- Al2AsBi (P-4m2): DFT-PBEsol conventional cell volume (Z = 1) 110.3 Å³
- ScCoB2 (Pnma): DFT-r2SCAN conventional cell volume 160.3 Å³, number of atoms in the cell 16, volume per atom 10.02 Å³
- LaSbS (P4/nmm): r²SCAN+rVV10 conventional cell volume 157.7 Å³, number of atoms in the cell 6
- CuLaBaS3 (Pnma): r²SCAN+rVV10 conventional cell volume 562.1 Å³, number of formula units Z 4
- B6N5As (Amm2): PBE+D3(BJ) conventional cell volume (24 atoms) 241.0 Å³
- Nb4PbSrO12 (P2/m): SevenNet-l3i5 (machine-learned potential) conventional cell volume 253.8 Å³, number of formula units Z 1
- Ti2Ga2O7 (C2/m): SCAN+rVV10 conventional cell volume 262.2 Å³, number of atoms in the cell 22
- RhCoW2 (Pmm2): DFT-HSE06 conventional cell volume (4 atoms) 54.59 Å³, volume per atom 13.65 Å³
- Ta2SrP2O11 (Cm): DFT-HSE06 conventional cell volume 446.3 Å³, number of atoms in the cell 32
- AlRuO4 (C2/m): DFT-r2SCAN conventional cell volume (24 atoms) 233.3 Å³
- Na2GaH5 (P4/mmm): r²SCAN0 conventional cell volume (Z = 1) 96.45 Å³, volume per atom 12.06 Å³
- In2BaTe4 (I422): DFT-r2SCAN conventional cell volume (Z = 2) 540.1 Å³
- ordered Zr0.5Hf0.5O2 (P4/mmm): SevenNet-l3i5 (machine-learned potential) conventional cell volume (6 atoms) 66.88 Å³
- HgPbF3 (R3c): DFT-PBE conventional cell volume (hexagonal axes) 557.7 Å³, number of formula units Z 6
- Si3C2Ge (Imm2): DFT-PBE conventional cell volume 160.7 Å³, number of atoms in the cell 12
- Ca2MgAg3 (P-3m1): DFT-PBEsol conventional cell volume (Z = 2) 264.9 Å³
- IrLaC (P213): DFT-PBE conventional cell volume (12 atoms) 204.0 Å³
- CoNiAl2 (P4/mmm): PET-OMat-S (machine-learned potential) conventional cell volume (Z = 1) 47.38 Å³
- Pd2KF5 (Imma): DFT-r2SCAN conventional cell volume 498.6 Å³, number of atoms in the cell 32
- Ga6Ir2CeLa (Amm2): DFT-PBEsol conventional cell volume 380.1 Å³, number of formula units Z 2
- Ru6NbTi5 (Immm): PET-OMAD-S (machine-learned potential) conventional cell volume 344.8 Å³, number of formula units Z 2
- HfSe2 (P63/mmc): rev-vdW-DF2 conventional cell volume (Z = 2) 149.0 Å³
- SnCoLi2O4 (C2): r²SCAN+U conventional cell volume (16 atoms) 155.5 Å³
- K2NaB3F12 (P213): r²SCAN+rVV10 conventional cell volume 1099 Å³, number of formula units Z 4